- C<sub>16</sub>H<sub>16</sub>HgN<sub>2</sub>O<sub>8</sub>S<sub>2</sub> in P-1, #2: r²SCAN+rVV10 highest NQR line (N) 0.124 MHz, field gradient Vzz (S) -14.6 ×10²¹ V/m², field gradient's asymmetry (S) 0.93
- LiAgGeF<sub>6</sub> in P-31c, #163: r²SCAN highest NQR line (Ge) 0.548 MHz, field gradient Vzz (F) 13.3 ×10²¹ V/m², field gradient's asymmetry (F) 0.24